Mo4Cu3Ni3 (space group P3m1, no. 156) by MACE-MPA-0 (machine-learned potential) => lowest ω_opt(Γ) (< 0 if imaginary) -46.75 cm^-1
SrBi2O4 (space group C2/m, no. 12), +1% uniaxial strain along [001] by rVV10 => lowest ω_opt(Γ) (< 0 if imaginary) 36.54 cm^-1
HfV2O4 (space group Imma, no. 74) by DFT-r2SCAN => lowest ω_opt(Γ) (< 0 if imaginary) 35.82 cm^-1
A15 V3Pt by BLYP => lowest ω_opt(Γ) (< 0 if imaginary) 85.20 cm^-1
Ge2Sn5Si (space group Cmm2, no. 35), -3% biaxial strain in the (001) plane by GFN1-xTB (tight binding) (remark: doubtful: it relaxed to a cell whose proportions differ from the given one's by over 8%) => lowest ω_opt(Γ) (< 0 if imaginary) -37.28 cm^-1
Hf5Cu (space group P4/mmm, no. 123) by DFT-r2SCAN => lowest ω_opt(Γ) (< 0 if imaginary) 50.59 cm^-1
zinc-blende CdTe (space group F-43m), +4.5% shear strain between [001] and [110] by DFT-PBEsol => lowest ω_opt(Γ) (< 0 if imaginary) 139.6 cm^-1
RbY2InS4 (space group P-6m2, no. 187) by DFT-HSE06 => lowest ω_opt(Γ) (< 0 if imaginary) 36.42 cm^-1
SiGe9 (space group I-4m2, no. 119), -1.6% uniaxial strain along [110] by DFT-PBEsol => lowest ω_opt(Γ) (< 0 if imaginary) 60.74 cm^-1
Ti2ZnGe3 (space group Amm2), +2% biaxial strain in the (100) plane by DFT-PBEsol => lowest ω_opt(Γ) (< 0 if imaginary) 84.21 cm^-1
SrBi2HfO6 (space group R3), at 3 GPa by SevenNet-l3i5 (machine-learned potential) => lowest ω_opt(Γ) (< 0 if imaginary) 81.15 cm^-1
Ca2Zn3Si (space group R-3m) by MACE-MPA-0 (machine-learned potential) => lowest ω_opt(Γ) (< 0 if imaginary) 97.55 cm^-1
Li2AlCoO4 (space group P2/m, no. 10) by N12 => lowest ω_opt(Γ) (< 0 if imaginary) 244.9 cm^-1
NaCaMgInBr6 (space group R3, no. 146) by MACE-MPA-0 (machine-learned potential) => lowest ω_opt(Γ) (< 0 if imaginary) 40.98 cm^-1
Cd2Ge2AsP3 (space group C2, no. 5), +1% uniaxial strain along [100] by DFT-r2SCAN => lowest ω_opt(Γ) (< 0 if imaginary) 59.41 cm^-1
BeAg2GeTe4 (space group I-42m), on the lattice of BeAg2SnTe4 by DFT-r2SCAN => lowest ω_opt(Γ) (< 0 if imaginary) 42.02 cm^-1